Computed values

Compound & Symmetry & Functional & Result \\
\hline
trigonal V6CrAl2 & No. 164 & r2SCAN meta-GGA & magnitude of the Al quadrupole coupling constant 4.31 MHz; maximum aluminum nuclear quadrupole resonance (NQR) frequency 1.27 MHz \\
Ni3Cu2Ge & Cmmm & HSE06 hybrid DFT & lowest q = 0 optical phonon frequency ν_opt (minus sign if imaginary) 122.0 cm⁻¹ \\